Computed values

Calculations on L12 Pd3Sn in Pm-3m with DFT-PBE yield a unit cell volume (4 atoms) of 65.88 Å³.
Calculations on TiWB2 in Pmc21 with DFT-r2SCAN yield a unit cell volume of 82.00 Å³ and a number of atoms in the cell of 8.
With DFT-r2SCAN, we obtain for Ta2MoZn in Fm-3m a unit cell volume (Z = 4) of 262.4 Å³ and a volume per atom of 16.40 Å³.
With DFT-PBE, we obtain for B2 AuMg in Pm-3m a unit cell volume (2 atoms) of 36.18 Å³ and a volume per atom of 18.09 Å³.
Calculations on CsAgF4 in I-4m2 with DFT-r2SCAN yield a unit cell volume (12 atoms) of 329.2 Å³.
With DFT-r2SCAN, we obtain for MnPt4 in C2/m a unit cell volume (20 atoms) of 301.2 Å³.
Calculations on MgNi3O7 in P-1 with DFT-r2SCAN yield a unit cell volume of 228.6 Å³, a number of atoms in the cell of 22 and a volume per atom of 10.39 Å³.
Calculations on InBAs2 in Cm with DFT-PBEsol yield a unit cell volume of 651.8 Å³ and a number of atoms in the cell of 32.